At the DFT-r2SCAN level, neodymium nickel silicide (NdNiSi3) (#65) shows a ρ of 5.56 g/cc, a ΔE vs. competing phases of 7 meV/atom and a D(E_F) of 0.24 per eV per atom. At the r²SCAN+rVV10 level, SiP2N4S (#4) shows an average volume per atom of 12.9 Å³/atom. At the DFT-r2SCAN level, intermetallic CaYCu4 (#44) shows a density of states at the Fermi energy of 0.52 per eV per atom. At the DFT-r2SCAN level, calcium gold zinc nitride (Ca2AuZnN) (#11) shows an interband ε_2 averaged over 800–2500 nm of 13. According to DFT-r2SCAN, amorphous Ni0.82Al0.05P0.13 (remark: a learned potential made the glass) has a phonon heat capacity C_v(100 K) in the harmonic approximation of 0.242 J g⁻¹ K⁻¹, a phonon heat capacity C_v(150 K) in the harmonic approximation of 0.330 J g⁻¹ K⁻¹, a phonon heat capacity C_v(200 K) in the harmonic approximation of 0.378 J g⁻¹ K⁻¹, a phonon heat capacity C_v(250 K) in the harmonic approximation of 0.406 J g⁻¹ K⁻¹, a phonon heat capacity C_v(300 K) in the harmonic approximation of 0.422 J g⁻¹ K⁻¹ and a phonon heat capacity C_v(400 K) in the harmonic approximation of 0.440 J g⁻¹ K⁻¹. At the r²SCAN+rVV10 level, barium magnesium antimonide (BaMgSb2) (#139) shows a D(E_F) with spin-orbit interaction of 0.18 per eV per atom. According to DFT-HSE06, AgCu2SbSe4 (#121) has a computed bandgap of 0.29 eV. At the DFT-r2SCAN level, intermetallic VPd6Au2 (#189) shows a plasma energy ħω_p of 3.40 eV, an rms band velocity at the Fermi level of 3.94 ×10⁵ m/s, a ρ_0λ product of 18.2 ×10⁻¹⁶ Ω m², a minimum plasma energy ħω_p of 2.40 eV, a largest intraband plasma frequency of 4.81 eV and a ρλ product along the best axis of 9.70 ×10⁻¹⁶ Ω m². At the DFT-r2SCAN level, Sc4MgIr5 (P4/mmm) shows a bulk modulus B_0 of 175 GPa. At the DFT-r2SCAN level, NiTa8C4S8 (#166) shows a saturation magnetisation μ_0M_s of 0.060 T and a spin polarization P at the Fermi energy of -5 %. At the r²SCAN+U level, strontium chromium tantalum oxide (Sr4CrTa3O12) (#229) shows a R at λ = 450 nm of 9 %, a R at λ = 550 nm of 6 %, a R at λ = 633 nm of 2 % and a R at λ = 650 nm of 1 %. At the DFT-r2SCAN level, BaPd2Ge3 (Cmcm) shows an ε_2 at 3 eV excluding the intraband (Drude) term of 10 and an ε_2 at 5 eV excluding the intraband (Drude) term of 6.7.